DFT results

zirconium molybdate (P-3m1, #164) / PET-MAD-S 1.6+D3(BJ) (machine-learned potential) (remark: doubtful: it relaxed to a cell whose proportions differ from the given one's by over 8%) / unit cell volume 163.1 Å³ / number of atoms in the cell 11
Ag2H6N2IBr (Pm, #6) / MACE-MPA-0 (machine-learned potential) / unit cell volume 216.8 Å³ / number of atoms in the cell 12
AgAu5In (Cm, #8) / vdW-DF2 / unit cell volume (14 atoms) 297.8 Å³
ScMg3Al5C6 (Cm) / r2SCANh / unit cell volume (Z = 2) 348.6 Å³